DFT results

TiPtSi (F-43m), holes; HSE06+SOC; Seebeck coefficient at 900 K (doping 1e+18 per cm³) 773 μV/K; Seebeck coefficient at 900 K (doping 1e+19 per cm³) 576 μV/K; Seebeck coefficient at 900 K (doping 1e+20 per cm³) 379 μV/K; Seebeck coefficient at 900 K (doping 1e+21 per cm³) 195 μV/K
La-Ir-Ag compound La2Ir2Ag (Immm); DFT-r2SCAN (remark: elastically unstable); elastic constant (C11) 131 GPa; elastic constant (C12) 82.3 GPa; elastic constant (C13) 62.1 GPa; elastic constant (C22) 132 GPa; elastic constant (C23) 47.8 GPa; elastic constant (C33) 154 GPa
BaThTe4 (barium thorium telluride) (C2/m); r2SCAN+rVV10; mean Bader basin volume (Ba) 28.0 Å³; mean Bader basin volume (Th) 23.4 Å³; mean Bader basin volume (Te) 40.1 Å³
Cu2CdGeTeS3 (Cm), n-type carriers; HSE06+SOC; highest power factor over relaxation time (300 K) 2.2 ×10¹⁰ W/(m K² s); highest power factor over relaxation time (600 K) 8.9 ×10¹⁰ W/(m K² s); highest power factor over relaxation time (900 K) 18 ×10¹⁰ W/(m K² s)
Ba6Gd2W3O18 (barium gadolinium tungsten oxide) (R-3m); DFT-r2SCAN; sizes of spin moments (with spin-orbit coupling, Gd) 6.78 μB; net spin moment (with spin-orbit coupling) 13.95 μB per formula unit
BiGaO2S (P4mm); r2SCAN+SOC; undoped Seebeck coefficient (900 K) -477 μV/K
PdSi7O16 (C2); DFT-r2SCAN; shear modulus 32 GPa; Young's modulus 75 GPa
La2MgRh3Si4 (lanthanum magnesium rhodium silicide) (P-4m2); DFT-r2SCAN; nearest neighbours (Rh–Si) 2.43 Å; nearest neighbours (Mg–Si) 2.60 Å; nearest neighbours (La–Si) 3.22 Å
CdGa2SnAs4 (I-42m); DFT-r2SCAN; lattice constant a 5.876 Å; lattice constant c 11.78 Å
K5AgO2Te (P4/mmm); DFT-HSE06; volume 30.3 Å³/atom
CaRuRhAs2 (calcium ruthenium rhodium arsenide) (I-4m2); DFT-PBEsol; lowest optical phonon at the zone centre (negative if imaginary) 127.6 cm⁻¹
Sr-Au-Zn compound Sr2Au6Zn3 (R-3c); DFT-r2SCAN; mean Bader basin volume (Sr) 18.2 Å³; mean Bader basin volume (Au) 24.7 Å³; mean Bader basin volume (Zn) 13.6 Å³